{"compound": "Ga2BiP", "space_group": "I-42d", "method": "Boltzmann equation in the hybrid HSE06", "share of the lattice thermal conductivity that is tunnelling between modes at 300 K by the Boltzmann equation in HSE06 [%]": 1.00, "ratio of the best direction's lattice thermal conductivity to the worst's at 300 K by the Boltzmann equation in HSE06": 1.23, "lattice thermal conductivity in its worst direction at 300 K by the Boltzmann equation in HSE06 [W/(m K)]": 10.51, "mean width of the phonons, as a share of their frequency, in HSE06 at 300 K [%]": 0.5, "mean lattice thermal conductivity at 300 K by the Boltzmann equation in HSE06 [W/(m K)]": 12.15}
{"compound": "Er3Si5/Si(110) interface, with interfacial Ti", "method": "r²SCAN with HSE06 band edges", "remark": "this method failed its lab check; 4f levels left out", "electron barrier [eV]": 0.59, "hole barrier [eV]": 0.53}
{"compound": "Pb3Fe2(PO4)4", "space_group": "P21/c", "method": "r²SCAN+U", "electrons per atom (filled shells, P 3p)": 1.0, "band centre from the valence band top (filled shells, P 3p) [eV]": -5.07, "electrons per atom (filled shells, O 2p)": 5.1, "band centre from the valence band top (filled shells, O 2p) [eV]": -2.91}
{"compound": "Au4FBr3", "space_group": "Cmm2", "system": "neutral Au vacancy (next to 1 F), 32-atom cell, from the pure elements", "method": "r²SCAN+D4+SOC", "remark": "doubtful: it includes the strain energy of another functional's geometry", "defect formation energy [eV]": -0.19}
{"compound": "Sr4NiO6", "space_group": "R-3c", "method": "r²SCAN+U", "distance to the next valence band [eV]": 0.00}
{"compound": "Ge2SiS4", "space_group": "P21/c", "method": "r²SCAN+rVV10", "mean electron mass [electron masses]": 0.86}
{"compound": "Sr2Bi", "space_group": "I4/mmm", "method": "HSE06 with spin–orbit coupling", "undoped Seebeck coefficient with scattering by density of states (300 K) [μV/K]": -85, "undoped Seebeck coefficient with scattering by density of states (600 K) [μV/K]": -86, "undoped Seebeck coefficient with scattering by density of states (900 K) [μV/K]": -76}
{"compound": "Rb2MnSbF6", "space_group": "I4/mmm", "method": "r²SCAN+U", "energy above hull [meV/atom]": 227, "density [g/cm³]": 4.03, "formation energy with spin-orbit coupling [eV/atom]": -2.600}
{"compound": "MgMnSc4S8", "space_group": "R3m", "method": "r2SCAN meta-GGA", "mean on site force constant (Mg) [N/m]": 101, "mean on site force constant (Mn) [N/m]": 68, "mean on site force constant (Sc) [N/m]": 139, "mean on site force constant (S) [N/m]": 115}
{"compound": "KAgHgS2", "space_group": "P1", "method": "MGGAC", "mean electron mass [electron masses]": 0.31}
{"compound": "CaBi2O6", "space_group": "P-31m", "system": "calculated at 300 K", "method": "r2SCAN meta-GGA", "lattice thermal conductivity within one 100 nm grain (a) [W/(m K)]": 5.4, "lattice thermal conductivity within one 100 nm grain (b) [W/(m K)]": 5.4, "lattice thermal conductivity within one 100 nm grain (c) [W/(m K)]": 2.7}
{"compound": "Cu(111)/ThO2(111) interface", "method": "r²SCAN+rVV10 with HSE06 band edges", "remark": "this method failed a lab check: a barrier's change between two metals on one substrate", "electron barrier [eV]": 2.36, "hole barrier [eV]": 3.67}